Calculated properties

r2SCAN + SOC predicts that CuInTeS (R3m) (remark: The undoped crystal's own electrons and holes change the coefficient by 10 μV/K or more up to 10²¹ per cm³ at 300 K, up to 10²¹ at 600 K and up to 10²¹ at 900 K, and the second set's often at heavier doping and lower temperature too. Those values, of which some even have their sign reversed, hang on the overlap, and on giving electrons and holes the same relaxation time. r2SCAN can close a real gap. HSE06 gives these bands no gap) has an intrinsic conductivity normalised by the relaxation time τ at 300 K of 46 ×10¹⁸ per Ω m s, an intrinsic conductivity normalised by the relaxation time τ at 600 K of 49 ×10¹⁸ per Ω m s and an intrinsic conductivity normalised by the relaxation time τ at 900 K of 55 ×10¹⁸ per Ω m s. r2SCAN + SOC gives Ba3Al2P4 (Pnma) an intrinsic conductivity normalised by the relaxation time τ at 900 K of 0.00039 ×10¹⁸ per Ω m s.